DFT results

formula	symmetry	functional	intrinsic resistivity at 300 K [micro-ohm cm]
ScSbSe	P4/nmm	r2SCAN	16.3
TaPt2	Immm	r2SCAN	14.0
GaRuSr2	R3m	PBEsol	31.4
In3Sr2Zn	Cm	PBEsol	34.3